Calculated properties

1. AgAuS (space group P2<sub>1</sub>/m, no. 11): rVV10 formation energy -0.07 eV/atom
2. BaAg<sub>2</sub>SnSeS<sub>3</sub> (space group P1, no. 1): r2SCAN+rVV10 formation energy -0.91 eV/atom
3. Fr<sub>3</sub>Lu(PO<sub>4</sub>)<sub>2</sub> (space group P-3m1, no. 164): r²SCAN formation energy -2.72 eV/atom
4. Y3Mg4 (space group I4/mmm): r²SCAN formation energy -0.05 eV/atom
5. CrFe<sub>4</sub>Ir (space group F-43m, no. 216): r²SCAN formation energy 0.00 eV/atom
6. SnNbI<sub>6</sub> (space group C2/m, no. 12): r2SCAN+rVV10 formation energy -0.50 eV/atom
7. Ca<sub>8</sub>In<sub>2</sub>SiN<sub>4</sub> (space group Ibam, no. 72): r²SCAN formation energy -1.01 eV/atom
8. W2HfS5Te (space group P3m1): r2SCAN+D3(BJ) formation energy -0.98 eV/atom
9. RhGeRuO<sub>6</sub> (space group P4<sub>2</sub>nm, no. 102): r²SCAN formation energy -1.29 eV/atom
10. ordered Sn<sub>0.25</sub>Ge<sub>0.75</sub>S<sub>0.5</sub>Se<sub>0.5</sub> (space group R3m, no. 160): PET-OMat-S (machine-learned potential) formation energy -0.27 eV/atom
11. Li<sub>2</sub>YAg (space group F-43m, no. 216): PET-OMAD-S (machine-learned potential) formation energy -0.06 eV/atom
12. ordered Ba<sub>1.5</sub>Ca<sub>0.5</sub>Au (space group C2/m, no. 12): r²SCAN formation energy -0.56 eV/atom